{"compound": "H₄MnO₂F₂", "space_group": "#12", "system": "with the lattice vectors of H₄CuO₂F₂", "method": "HSE06+BSE", "binding energy of the lowest Q = 0 exciton [eV]": 1.196, "reflectivity at 589 nm [%]": 4.378, "n(589 nm)": 1.529}
{"compound": "cubic perovskite potassium cadmium fluoride", "method": "G0W0+BSE", "binding energy of the lowest Q = 0 exciton [eV]": 1.509, "EX (lowest bright state) [eV]": 6.614, "onset of the high-absorption region (α ≥ 10/μm) [eV]": 6.383, "reflectivity at 589 nm [%]": 3.799, "n(589 nm)": 1.484, "measured": "KCdF3 (Pnma): refractive index = 1.46 (at 589 nm)"}